DFT results

GGA-PBEsol predicts that monoclinic CdMg2SO2 in Cm, No. 8 has a unit cell volume (24 atoms) of 377.6 Å³.

GGA-PBEsol predicts that Mg2CdZnO4 in Pm has a unit cell volume (8 atoms) of 103.2 Å³ and a volume per atom of 12.89 Å³.

r²SCAN+rVV10 predicts that tetragonal TaNb4MoSn2 in P-4m2, No. 115 has a unit cell volume of 144.5 Å³ and a number of atoms in the cell of 8.

GGA-PBEsol predicts that trigonal Li2FeP2Se6 in P312, No. 149 has a unit cell volume (Z = 1) of 228.8 Å³.

r²SCAN+D3(BJ) gives cubic CuI in Fm-3m, No. 225 a unit cell volume of 181.4 Å³, a number of atoms in the cell of 8 and a volume per atom of 22.67 Å³.

r²SCAN+rVV10 gives monoclinic CrAsTe3 in P21/m, No. 11 a unit cell volume of 274.5 Å³, a number of atoms in the cell of 10 and a volume per atom of 27.45 Å³.

r²SCAN predicts that orthorhombic Sr2CuSi in Amm2, No. 38 has a unit cell volume of 225.1 Å³, a number of formula units Z of 2 and a volume per atom of 28.14 Å³.

LDA gives chalcopyrite NaPN2 a unit cell volume of 168.8 Å³, a number of formula units Z of 4 and a volume per atom of 10.55 Å³.

GGA-PBEsol gives vacancy-ordered double perovskite Rb2PdBr6 in Fm-3m, No. 225 a unit cell volume of 1098 Å³ and a number of formula units Z of 4.

r²SCAN gives monoclinic GaSc3N4 in C2/m, No. 12 a unit cell volume (16 atoms) of 176.1 Å³.

r²SCAN+U predicts that Y4Co3MnO14 in R-3m has a unit cell volume (hexagonal axes, 66 atoms) of 717.4 Å³.

PET-OMat-S (machine-learned potential) predicts that B-Ta2O5 in C2/c, No. 15 has a unit cell volume (28 atoms) of 346.7 Å³ and a volume per atom of 12.38 Å³.